When a (110) slab of monoclinic In2Ti2O7 (space group C2/m) is calculated with r²SCAN, the cation-site H2O adsorption energy is -1.06 eV, the cation-site CO adsorption energy is -0.38 eV and the adsorption energy difference (CO minus H2O) at a metal or metalloid cation site is 0.68 eV.